Computed values

Ag2MgBa2 (P4/mbm, no. 127) | r²SCAN | energy above hull: 40 meV/atom | cohesive energy: 2.50 eV/atom | states at Fermi level: 0.71 per eV per atom | unenhanced Sommerfeld coefficient: 8.30 mJ/(mol K²) | density: 5.07 g/cm³
Y6SnTe5 (C2/m) | r²SCAN+rVV10 | energy above hull: 6 meV/atom | cohesive energy: 5.00 eV/atom | states at Fermi level: 0.46 per eV per atom | unenhanced Sommerfeld coefficient: 13.1 mJ/(mol K²) | density: 6.11 g/cm³ | formation energy with spin-orbit coupling: -1.489 eV/atom
InRu5Sc6 (Immm, no. 71) | r²SCAN | energy above hull: 0.0 meV/atom | cohesive energy: 5.44 eV/atom | states at Fermi level: 0.37 per eV per atom | unenhanced Sommerfeld coefficient: 10.6 mJ/(mol K²) | density: 7.20 g/cm³
PuCu3Rb4Cl12 (Fmmm, no. 69) | r²SCAN+U+rVV10 | energy above hull: 41 meV/atom | states at Fermi level: 0.07 per eV per atom | unenhanced Sommerfeld coefficient: 3.4 mJ/(mol K²) | density: 3.95 g/cm³ | formation energy with spin-orbit coupling: -1.686 eV/atom
AuPd3Ba4 (Pmm2, no. 25) | r²SCAN | energy above hull: 3 meV/atom | cohesive energy: 3.62 eV/atom | states at Fermi level: 0.42 per eV per atom | unenhanced Sommerfeld coefficient: 7.84 mJ/(mol K²) | density: 7.03 g/cm³ | formation energy with spin-orbit coupling: -0.633 eV/atom
InTi4SiN2 (P-6m2, no. 187) | r²SCAN | energy above hull: 57 meV/atom | cohesive energy: 5.67 eV/atom | states at Fermi level: 0.52 per eV per atom | unenhanced Sommerfeld coefficient: 9.92 mJ/(mol K²) | density: 5.65 g/cm³
La2Ge2Se (R-3m, no. 166) | r²SCAN+rVV10 | energy above hull: 7 meV/atom | cohesive energy: 5.25 eV/atom | states at Fermi level: 0.39 per eV per atom | unenhanced Sommerfeld coefficient: 4.60 mJ/(mol K²) | density: 6.49 g/cm³
NpRhCsS3 (P2_1/m, no. 11) | r²SCAN+rVV10 | energy above hull: 75 meV/atom | cohesive energy: 4.86 eV/atom | states at Fermi level: 0.45 per eV per atom | unenhanced Sommerfeld coefficient: 6.36 mJ/(mol K²) | density: 5.70 g/cm³ | formation energy with spin-orbit coupling: -1.392 eV/atom
CmFePO (P4/nmm, no. 129) | r²SCAN | energy above hull: 0.0 meV/atom | cohesive energy: 5.63 eV/atom | states at Fermi level: 0.03 per eV per atom | unenhanced Sommerfeld coefficient: 0.10 ×10⁻⁴ k_B/K per atom | density: 9.18 g/cm³ | net moment: 0.00 μB per formula unit
InNiBa (C2/m, no. 12) | r²SCAN | energy above hull: 70 meV/atom | cohesive energy: 3.35 eV/atom | states at Fermi level: 0.58 per eV per atom | unenhanced Sommerfeld coefficient: 4.08 mJ/(mol K²) | density: 6.14 g/cm³
Ga3CuLa4 (P4/mmm, no. 123) | r²SCAN | energy above hull: 80 meV/atom | cohesive energy: 4.00 eV/atom | states at Fermi level: 0.68 per eV per atom | unenhanced Sommerfeld coefficient: 12.80 mJ/(mol K²) | density: 6.56 g/cm³
Nb2Ta2Ti5 (P-1, no. 2) | r²SCAN | energy above hull: 61 meV/atom | cohesive energy: 5.74 eV/atom | states at Fermi level: 1.27 per eV per atom | unenhanced Sommerfeld coefficient: 26.82 mJ/(mol K²) | density: 8.25 g/cm³ | formation energy with spin-orbit coupling: 0.055 eV/atom